First-principles data

Calculations on a two-dimensional (2D) nanosheet of 4H-CdI2 (3 layers) with PBE+D3(BJ) yield a cleavage energy Ecl of 0.2 J/m².
With rev-vdW-DF2, we obtain for a two-dimensional (2D) nanosheet of vulcanite CuTe (Pmmn, #59) (2 layers) (remark: doubtful) a cleavage energy Ecl of 0.4 J/m².
Calculations on a two-dimensional (2D) nanosheet of MoNbS4 (C2/m, #12) (2 layers) with vdW-DF-C09 yield a cleavage energy Ecl of 0.6 J/m².
With MACE-MPA-0+D3(BJ) (machine-learned potential), we obtain for a sheet of In2SeS (Cm) (2 layers) a cleavage energy Ecl of 0.3 J/m².
Calculations on a two-dimensional (2D) nanosheet of GeSSe (P3m1, #156) (1 layer) with PBE+D3(BJ) yield a cleavage energy Ecl of 0.4 J/m².
Calculations on a two-dimensional (2D) nanosheet of BiSb3Se2Te4 (Cm, #8) (2 layers) with PET-MAD-S 1.6+D3(BJ) (machine-learned potential) yield a cleavage energy Ecl of 0.3 J/m².
With r²SCAN+D3(BJ), we obtain for a sheet of WSeTe (Pnma) (2 layers) a cleavage energy Ecl of 0.4 J/m².
With DFT (LDA), we obtain for a two-dimensional (2D) nanosheet of BN (Fmm2, #42) (3 layers) a cleavage energy Ecl of 0.1 J/m².